Simulation summary

SrNi<sub>2</sub>Ge<sub>2</sub> (space group I4/mmm) was studied in DFT (PBE), where its computed energy band gap equals 0.00 eV. As measured, SrNi2Ge2 (I4/mmm) has a band gap of 0 eV (ThCr2Si2 type, a metal, no gap).